CsGdPo₂ (R3̄m, #166) by r²SCAN+rVV10 -> sizes of spin moments (with spin-orbit coupling, Gd) 7.02 μB
V₂Co₃Pt (Cmmm, #65) by r2SCAN -> sizes of spin moments (with spin-orbit coupling, Co) 1.51 μB